formula, symmetry, method, result
Tl₂VCl₄, I4/mmm, r2SCAN+U+rVV10, "band centre from the valence band top (filled shells, Cl 3p) -3.39 eV"
RbK₂AcI₆, R3, r2SCAN+rVV10, "band centre from the valence band top (filled shells, Ac 5f) -1.25 eV; electrons per atom (filled shells, I 5p) 5.5; band centre from the valence band top (filled shells, I 5p) -0.67 eV"
BaAgScSe3, P21/m, r2SCAN+rVV10, "band centre from the valence band top (filled shells, Se 4p) -2.51 eV"
CsBeSbTe₃, P2₁/m, r2SCAN+rVV10, "band centre from the valence band top (filled shells, Te 5s) -10.78 eV; electrons per atom (filled shells, Te 5p) 4.5; band centre from the valence band top (filled shells, Te 5p) -2.23 eV"
BaSb₂Se₄, Cmcm, r2SCAN+rVV10, "band centre from the valence band top (filled shells, Se 4p) -2.57 eV"
SrGa₂Te₂Se₂, Cccm, r2SCAN+rVV10, "band centre from the valence band top (filled shells, Te 5p) -1.84 eV; electrons per atom (filled shells, Se 4p) 4.7; band centre from the valence band top (filled shells, Se 4p) -2.16 eV"
RbTlHgTe2, P2/c, r2SCAN+rVV10, "band centre from the valence band top (filled shells, Hg 5d) -7.30 eV; electrons per atom (filled shells, Te 5s) 1.8; band centre from the valence band top (filled shells, Te 5s) -10.66 eV; electrons per atom (filled shells, Te 5p) 4.7; band centre from the valence band top (filled shells, Te 5p) -1.84 eV"
CsFeZrSe₃, P2₁/m, r2SCAN+rVV10, "band centre from the valence band top (filled shells, Se 4p) -3.32 eV"
SiAsSe, Pnna, r2SCAN+rVV10, "band centre from the valence band top (filled shells, Se 4p) -2.61 eV"
KNaPaCl₆, P3̄1c, r2SCAN+rVV10, "band centre from the valence band top (filled shells, Cl 3p) -4.02 eV"
AcTeBr, Pnma, r2SCAN+rVV10, "band centre from the valence band top (filled shells, Te 5p) -1.41 eV; electrons per atom (filled shells, Br 4p) 5.2; band centre from the valence band top (filled shells, Br 4p) -3.91 eV"
K2BiInS4, P2/m, r2SCAN+rVV10, "band centre from the valence band top (filled shells, In 5s) -5.71 eV; electrons per atom (filled shells, In 5p) 1.5; electrons per atom (filled shells, S 3p) 4.9; band centre from the valence band top (filled shells, S 3p) -1.94 eV"
CdGaCl₄, P1̄, r2SCAN+rVV10, "band centre from the valence band top (filled shells, Cl 3p) -3.02 eV"
KTl2BiCl6, R3, r2SCAN+rVV10, "band centre from the valence band top (filled shells, Bi 6s) -8.70 eV; electrons per atom (filled shells, Bi 6p) 1.8; electrons per atom (filled shells, Cl 3p) 5.5; band centre from the valence band top (filled shells, Cl 3p) -1.56 eV"
LiPbSb, P4/nmm, r2SCAN+rVV10, "band centre from the valence band top (filled shells, Sb 5p) -2.15 eV"
KCeZnTe₃, Cmcm, r2SCAN+rVV10, "band centre from the valence band top (filled shells, Zn 3d) -7.46 eV; electrons per atom (filled shells, Te 5s) 1.8; band centre from the valence band top (filled shells, Te 5s) -10.94 eV; electrons per atom (filled shells, Te 5p) 4.8; band centre from the valence band top (filled shells, Te 5p) -2.33 eV"